Simulation summary

[PET-MAD-S 1.6 (machine-learned potential)] ScAl2BN4 (Pm) (remark: doubtful: the cell and its end members may not have kept one structure): alloy formation enthalpy from the Pm parent compounds ScAl₃N₄ and ScB₃N₄ = 172.2 meV atom⁻¹